DFT results

PET-OMat-S (machine-learned potential) run on cubic MnNiGaSn in F-43m finished: cell volume (16 atoms) = 258.8 Å³
DFT-HSE06 run on trigonal K2BaMg(PO4)2 in P-3m1 finished: cell volume (Z = 1) = 186.3 Å³
r2SCAN+rVV10 run on MnP-type ZrTe in Pnma finished: cell volume = 195.8 Å³, number of formula units Z = 4
DFT-HSE06 run on tetragonal BaSO4 in I4/mmm finished: cell volume (Z = 4) = 1148 Å³, volume per atom = 47.84 Å³